Simulation summary

Ac2MgSiN4 [Pnma] | r²SCAN+rVV10 | bulk modulus B0: 119 GPa
Ba2WO5 [C2/c] | MACE-MPA-0 (machine-learned potential) | bulk modulus B0: 77 GPa
orthorhombic CsPbBr3 | BEEF-vdW | bulk modulus B0: 16 GPa [expt.: bulk modulus = 15.5 GPa]
PdAu2Sn2Sb2 [C2/m] | PBEsol | bulk modulus B0: 90 GPa
Sr3Sn2S7 [Pbam] | r2SCAN | bulk modulus B0: 46 GPa
Y3Pt12Al [P4/mmm] | r2SCAN | bulk modulus B0: 197 GPa
MgAu2ZnAl [P3m1] | SevenNet-0 (machine-learned potential) | bulk modulus B0: 84 GPa
SiS [Pnma] | r²SCAN+rVV10 | bulk modulus B0: 30 GPa
Zr3RhPt2Zn2Al [Amm2] | r2SCAN | bulk modulus B0: 159 GPa
TlCr4VS8 [Cm] | r2SCAN | bulk modulus B0: 62 GPa
RbKSnSeS2 [P-1] | r²SCAN+rVV10 | bulk modulus B0: 18 GPa
CaTaIr [P4/nmm] | r2SCAN | bulk modulus B0: 88 GPa
Ag2Ge2Sb2Se5S [Pc] | r2SCAN | bulk modulus B0: 28 GPa
Hg2CdTe2Se [Cmc2_1] | r²SCAN+rVV10 | bulk modulus B0: 46 GPa
Fe5RhCu2 [I4/mmm] | MACE-MPA-0 (machine-learned potential) | bulk modulus B0: 164 GPa
Ta5TiC3 [P3m1] | MACE-MPA-0 (machine-learned potential) | bulk modulus B0: 259 GPa
Ag3Zn3Ga2 [C2/m] | r2SCAN | bulk modulus B0: 83 GPa
Fe3CoIr2 [P-3m1] | r2SCAN | bulk modulus B0: 221 GPa
Hf3Ti3GeSi2 [P-62m] | PBEsol | bulk modulus B0: 151 GPa
Ta2VRu5B2 [P4/mbm] | r2SCAN | bulk modulus B0: 305 GPa
helvine (Be3Mn4Si3O12S) | HSE06+D3 (remark: D3 may have made this false) | bulk modulus B0: 128 GPa [expt.: bulk modulus = 111 GPa (helvite, single crystal, single-crystal compression)]
Bi3GaSe6 [Cmc21] | r²SCAN+rVV10 | bulk modulus B0: 51 GPa
Y4AuC2S [P-6m2] | r2SCAN | bulk modulus B0: 102 GPa
Ca4Ag2Zn [R-3m] | r2SCAN | bulk modulus B0: 31 GPa